DFT results

* Ca2SnS4 (Cm): r²SCAN high-frequency dielectric constant ε$_∞$ (r2SCAN) 7.01
* CaPtP (No. 26): r²SCAN nearest-neighbour Pt–P distance 2.28 Å, nearest-neighbour Ca–P distance 2.98 Å
* PbZnF6 (R-3): r²SCAN Pugh ratio (K/G) 1.11, longitudinal elastic wave velocity (v$_l$) 3.13 km/s, transverse speed of sound 2.00 km/s, average sound velocity 2.20 km/s, Θ$_D$ 273 K, minimum lattice thermal conductivity κ$_{min}$ 0.69 W/m-K
* Ta$_5$MoSi$_2$ (No. 115): PET-MAD-S 1.6 (machine-learned potential) polycrystalline shear modulus in the Voigt-Reuss-Hill approximation 100.2 GPa, Hill Young's modulus E$_H$ 254.0 GPa, elastic modulus C$_{11}$ 331.4 GPa, elastic modulus C$_{12}$ 100.1 GPa, elastic modulus C$_{13}$ 102.9 GPa, elastic modulus C$_{33}$ 369.5 GPa
* Ti10CuSn7 (P-31m): r²SCAN titanium 3d occupation number per atom 3.0, centre of gravity of the occupied Ti 3d states with respect to the Fermi energy -1.41 eV, copper 3d occupation number per atom 9.7, centre of gravity of the occupied Cu 3d states with respect to the Fermi energy -3.36 eV, tin 5s occupation number per atom 1.4, centre of gravity of the occupied Sn 5s states with respect to the Fermi energy -7.92 eV
* TiFeCuSn (F-43m): r²SCAN net magnetic moment μ 0.0 μB per atom
* GaAs$_{0.625}$P$_{0.125}$Sb$_{0.25}$–Al$_{0.125}$Ga$_{0.875}$As$_{0.9375}$Sb$_{0.0625}$ heterointerface on In$_{0.0625}$Ga$_{0.9375}$As(001): HSE06+SOC conduction band step from GaAs$_{0.625}$P$_{0.125}$Sb$_{0.25}$ to Al$_{0.125}$Ga$_{0.875}$As$_{0.9375}$Sb$_{0.0625}$ -0.041 eV, valence band step from Al$_{0.125}$Ga$_{0.875}$As$_{0.9375}$Sb$_{0.0625}$ to GaAs$_{0.625}$P$_{0.125}$Sb$_{0.25}$ 0.277 eV, calculated E$_g$(GaAs$_{0.625}$P$_{0.125}$Sb$_{0.25}$) 1.049 eV, calculated E$_g$(Al$_{0.125}$Ga$_{0.875}$As$_{0.9375}$Sb$_{0.0625}$) 1.286 eV
* BaIn$_2$ (No. 74), hole-type charge carriers: HSE06+SOC peak relaxation-time-normalized power factor at room temperature 1.1 ×10¹⁰ W/(m K² s), peak relaxation-time-normalized power factor at 600 K 2.6 ×10¹⁰ W/(m K² s), peak relaxation-time-normalized power factor at 900 K 3.9 ×10¹⁰ W/(m K² s)
* YAl$_7$N$_8$ (No. 8): r²SCAN energy separation between the two highest valence bands 0.15 eV
* Sr$_3$Pd$_4$Sn$_7$ (No. 12): r²SCAN bandgap calculated with spin–orbit coupling (SOC) 0.00 eV
* Y6Ge2TeS3 (C2/m): r²SCAN product of resistivity and electron mean free path along the least favourable axis 39.1 ×10⁻¹⁶ Ω m²
* TiFeSi$_2$ (No. 225): r²SCAN net magnetic moment μ 0.6 μB per atom